DFT results

- triclinic BiLi3BrCl5 [P1, no. 1]: r2SCAN, for one domain at 0 K absolute c-axis piezoelectric strain coefficient d_33 8.2 pC/N